Computed values

| crystal | space group | functional | result |
|---|---|---|---|
| Cs2AgBiBr6 | Fm-3m | PBEsol | cell volume (Z = 4) 1400 Å³; volume per atom 35.01 Å³ |
| AgSb5 | Cmmm, #65 | r2SCAN+rVV10 | cell volume 328.0 Å³; number of atoms in the cell 12; volume per atom 27.33 Å³ |
| TiO(SeO3) | Pnma, #62 | r2SCAN+D4 | cell volume 319.0 Å³; number of formula units Z 4 |
| AgNa3O2 | R-3m, #166 | PBEsol | cell volume (hexagonal axes) 352.2 Å³; number of formula units Z 3; volume per atom 19.56 Å³ |